Computed values

* Ni8Ir in I4/mmm: DFT (PBEsol) electrical resistivity along the a axis at 300 K 5.8 uOhm cm, resistivity parallel to c at 300 K 5.5 uOhm cm
* BiGa2CoLa in #123: PET-OMat-S (machine-learned potential) bulk modulus B0 63 GPa
* wolframite-type WZnO4: LAK speed of sound for longitudinal waves 5.33 km s⁻¹, transverse speed of sound 2.58 km s⁻¹, TD 380 K
* GeSnS3Te in #156, -0.5% biaxial strain in the (0001) plane: rev-vdW-DF2 electronic DOS in a window of about ±0.2 eV centered on the Fermi energy 0.427 states/eV per atom, strain-induced change in total energy 0.371 meV per atom, average in-plane stress (σxx + σyy)/2 (tensile > 0) -0.453 GPa
* Ir2LuBa3O9 in #194: r2SCAN meta-GGA (remark: metallic, and in good metals electrons carry most of the heat) K/G 2.57, longitudinal wave speed cL 4.91 km s⁻¹, vt 2.49 km s⁻¹, Debye-averaged speed of sound 2.79 km s⁻¹, TD 342 K, minimum lattice thermal conductivity 0.93 W/m·K
* Zr2Pt2GaSb in I-42d, +2.4% uniaxial strain along [110], other dimensions held: DFT (PBEsol) minimum optical phonon frequency ω_min at the Γ point (imaginary modes negative) 93.55 cm⁻¹
* C2/m NbAs2(001) on Pm-3m ScPd3(111): r2SCAN+rVV10 work of separation (WoS) 3.22 J/m², smallest cross-interface atomic separation 2.45 Å, contact potential difference Φ(NbAs2) − Φ(ScPd3) -0.51 eV
* Mn5Te4O12Cl2 in #14: HSE06 hybrid DFT calculated minimum direct energy gap 3.84 eV, calculated band gap including spin-orbit coupling 3.75 eV
* TiZrPb2O6 in #160, interstitial ruthenium atom: r2SCAN with HSE06 band edges (remark: further charges may be stable) emission FWHM at 300 K for hole capture in charge state +1 0.45 eV
* GdTl3Br6 in #5: r2SCAN+rVV10 magnetization M 0.70 Bohr magnetons per atom
* Li4CuCo5O12 in C2: r2SCAN+U energy above hull (E_hull) 69 meV per atom, ρ 4.86 g/cm^3
* Ag6AlSb in P4/mmm: r2SCAN meta-GGA electron occupation of the 4d subshell per silver atom 9.8, barycentre of the filled part of the Ag 4d band referenced to the Fermi energy -5.07 eV, electron occupation of the 3p subshell per aluminum atom 2.5, barycentre of the filled part of the Al 3p band referenced to the Fermi energy -3.53 eV, electron occupation of the 5s subshell per antimony atom 1.8, barycentre of the filled part of the Sb 5s band referenced to the Fermi energy -9.41 eV
* 3C-SiC(110) contacted by Mo2S3: r2SCAN meta-GGA areal energy density of the interface 1.76 J/m²
* BaEuCu2Sb2 in P-3m1: r2SCAN+rVV10 absolute local spin moment on Eu including SOC 6.81 μB, net μ_spin (SOC) 7.00 μB per formula unit
* Sc3TiCo2 in Cmcm: r2SCAN meta-GGA cell volume per atom 17.6 Å³ per atom
* Hg4BeS5 in #160: r2SCAN meta-GGA (remark: doubtful: the gap is so narrow that the bands may be inverted) electron effective mass m* 0.04 mₑ
* Sn3PbBr8 in #166: r2SCAN + spin-orbit coupling VB spin splitting 0.00 meV, valence-band linear Rashba/Dresselhaus spin-splitting coefficient 0.00 eV Å, spin-splitting energy ΔE (CB) 0.00 meV, CB spin-splitting coefficient α 0.00 eV Å
* Y3ZnAl2 in P4/mmm: optPBE-vdW cell volume per atom 23.4 Å³ per atom
* ThLiNS in #166: PET-MAD-S 1.6 (machine-learned potential) C44 56.89 GPa, Poisson's ratio (Voigt–Reuss–Hill average) 0.253, polycrystalline longitudinal sound velocity 4.791 km s⁻¹, transverse wave speed cT in a polycrystalline solid 2.754 km s⁻¹, elastic-constant Debye temperature TD 348.8 K
* CuPt2W in #123, +1.5% biaxial strain in the (100) plane: DFT (PBEsol) electronic DOS in a window of about ±0.2 eV centered on the Fermi energy 0.471 states/eV per atom, ⟨vF⟩ 5.510 10⁵ m/s, strain-induced change in total energy 8.931 meV per atom, average in-plane stress (σxx + σyy)/2 (tensile > 0) 6.685 GPa
* Mg4Cd11ZnTe16 in I-42m: HSEsol cell volume per atom 33.5 Å³ per atom
* Cr2NiO7 in #2, temperature: 300: r2SCAN+U r2SCAN+U BTE phonon MFP at 50% thermal conductivity accumulation at 300 K 9.4 nm
* cubic ScAl3(100) on top of rhombohedral CaCN2(01-12): r2SCAN+rVV10 (remark: this method failed a lab check: work of separation) work of separation (WoS) 0.72 J/m²
* C6H9BrINO in P21/c: r2SCAN+rVV10 size of the N NMR quadrupolar coupling CQ 1.36 MHz, highest-frequency N NQR line 1.27 MHz, EFG Vzz (I) 113 ×10²¹ V/m², ηQ(I) 0.05, size of the I NMR quadrupolar coupling CQ 1887 MHz, highest-frequency I NQR line 566 MHz